DFT results

With r2SCAN meta-GGA, we obtain for ordered Ge0.25Si0.75C (space group Cm, no. 8) a cell volume V of 174.0 Å³ and a number of atoms in the cell of 16. Calculations on BiV47N24 (space group Cm, no. 8) with r2SCAN meta-GGA yield a conventional cell volume of 1513 Å³, a number of formula units Z of 2 and a volume per atom of 10.51 Å³. With MACE-MPA-0+D3(BJ) (machine-learned potential), we obtain for Ca3Ag3As2P (space group P-62m, no. 189) a volume of the conventional unit cell of 182.6 Å³ and a number of formula units Z of 1. With r2SCAN+rVV10, we obtain for Ba3Sn2O5(OH)4 (space group C2, no. 5) a cell volume V of 431.3 Å³ and a number of formula units Z of 2. With r2SCAN+rVV10, we obtain for YB2C (space group P42/mbc, no. 135) a cell volume (32 atoms) of 343.0 Å³. With HSE06 hybrid DFT, we obtain for SrAs3 (space group C2/m) a cell volume (Z = 4) of 413.4 Å³. Calculations on ScSbSe (space group P4/nmm, no. 129) with r2SCAN+rVV10 yield a unit cell volume (Z = 2) of 143.6 Å³. With r2SCAN meta-GGA, we obtain for CoSnF6 (space group R-3) a unit cell volume (hexagonal axes, 24 atoms) of 320.2 Å³. Calculations on Zr2TiVN4 (space group R3m, no. 160) with r2SCAN+D3(BJ)-ATM yield a volume of the unit cell (hexagonal axes, 24 atoms) of 251.6 Å³. Calculations on half-Heusler CoNbSb with MACE-MPA-0 (machine-learned potential) yield a unit cell volume (12 atoms) of 210.4 Å³. With PET-OMat-S (machine-learned potential), we obtain for Nb5Mn5Si6 (space group P31m, no. 157) a volume of the unit cell of 231.8 Å³ and a number of formula units Z of 1. With HSE06+D3, we obtain for paraelectric thiourea (CH4N2S) a volume of the conventional unit cell (Z = 4) of 345.9 Å³ and a volume per atom of 10.81 Å³. Calculations on Sn2Si5Ge (space group Pm, no. 6) with r2SCAN meta-GGA yield a unit-cell volume of 191.1 Å³ and a number of formula units Z of 1. With r2SCAN meta-GGA, we obtain for InS (space group Pnnm, no. 58) a unit cell volume of 199.0 Å³ and a number of formula units Z of 4. With GGA-PBEsol, we obtain for Pd9HfPb2 (space group P-3m1, no. 164) a unit cell volume of 193.3 Å³, a number of atoms in the cell of 12 and a volume per atom of 16.11 Å³. With GGA-PBEsol, we obtain for Sc3RuCoAl2Ga2 (space group Pm, no. 6) a unit cell volume of 145.8 Å³ and a number of atoms in the cell of 9.